Computed values

We ran r2SCAN meta-GGA on LaAl3S6 (space group R3) and found that its cell volume (hexagonal axes) is 583.0 Å³, its number of atoms in the cell is 30 and its volume per atom is 19.43 Å³.

We ran vdW-DF3-opt2 on Sc2HfPd (space group P4/mmm) and found that its volume of the conventional unit cell (Z = 1) is 79.49 Å³.

When La2CoIrO6 (space group P21/c) is calculated with PBE+U, the cell volume is 256.4 Å³ and the number of atoms in the cell is 20.

When ThCu2P2 (space group P-3m1) is calculated with r2SCAN meta-GGA, the volume of the unit cell (5 atoms) is 90.30 Å³.

When HfGeO4 (space group I41/amd) is calculated with HSE06 hybrid DFT, the cell volume (24 atoms) is 275.2 Å³ and the volume per atom is 11.47 Å³.

When Cd2SiGeN4 (space group I-4) is calculated with PBEsol+D3(BJ), the cell volume V is 194.1 Å³ and the number of formula units Z is 2.

When MgSiPBi (space group I212121) is calculated with r2SCAN meta-GGA, the cell volume V is 417.0 Å³ and the number of formula units Z is 4.

When CaSrO2 (space group P4/mmm) is calculated with DFT (PBEsol), the unit cell volume is 61.55 Å³ and the number of formula units Z is 1.